{"compound": "In2TiF6", "space_group": "C2/m", "method": "r2SCAN+U+rVV10", "remark": "has imaginary modes", "most imaginary phonon frequency [cm⁻¹]": -16, "phonon cutoff frequency [cm⁻¹]": 665, "highest long-wavelength LO phonon frequency ωLO [cm⁻¹]": 665}
{"compound": "BaSiH6", "space_group": "R-3m", "method": "r2SCAN", "remark": "has imaginary modes", "most imaginary phonon frequency [cm⁻¹]": -192, "phonon cutoff frequency [cm⁻¹]": 1911}
{"compound": "Lu2Ge2O7", "space_group": "C2/m", "method": "r2SCAN", "remark": "has imaginary modes", "most imaginary phonon frequency [cm⁻¹]": -44, "phonon cutoff frequency [cm⁻¹]": 1029, "highest long-wavelength LO phonon frequency ωLO [cm⁻¹]": 1028}
{"compound": "GaMo4S8", "space_group": "F-43m", "method": "r2SCAN", "remark": "has imaginary modes", "most imaginary phonon frequency [cm⁻¹]": -146}
{"compound": "Rb3Sc(PO4)2", "space_group": "P-3m1", "method": "r2SCAN", "remark": "has imaginary modes", "most imaginary phonon frequency [cm⁻¹]": -46, "phonon cutoff frequency [cm⁻¹]": 1154, "highest long-wavelength LO phonon frequency ωLO [cm⁻¹]": 1154}
{"compound": "K3Cu2NiF9", "space_group": "P-3m1", "method": "r2SCAN+U", "remark": "has imaginary modes", "most imaginary phonon frequency [cm⁻¹]": -283}
{"compound": "Heusler LiAg2Sn", "space_group": "Fm-3m", "method": "r2SCAN", "remark": "has imaginary modes", "most imaginary phonon frequency [cm⁻¹]": -22, "phonon cutoff frequency [cm⁻¹]": 278}
{"compound": "elpasolite Rb2KHoF6", "space_group": "Fm-3m", "method": "r2SCAN", "remark": "has imaginary modes", "most imaginary phonon frequency [cm⁻¹]": -91, "phonon cutoff frequency [cm⁻¹]": 518}
{"compound": "CrGeON", "space_group": "Pmc2_1", "method": "r2SCAN", "remark": "has imaginary modes", "most imaginary phonon frequency [cm⁻¹]": -199}
{"compound": "Ba3SrFe2O9", "space_group": "P-3m1", "method": "r2SCAN+U", "remark": "has imaginary modes", "most imaginary phonon frequency [cm⁻¹]": -163, "phonon cutoff frequency [cm⁻¹]": 687}
{"compound": "Mn7C3", "space_group": "Pnma", "method": "r2SCAN", "remark": "has imaginary modes", "most imaginary phonon frequency [cm⁻¹]": -51, "phonon cutoff frequency [cm⁻¹]": 563}
{"compound": "BaMnF6", "space_group": "R-3m", "method": "r2SCAN+U", "remark": "has imaginary modes", "most imaginary phonon frequency [cm⁻¹]": -37, "phonon cutoff frequency [cm⁻¹]": 695, "highest long-wavelength LO phonon frequency ωLO [cm⁻¹]": 686}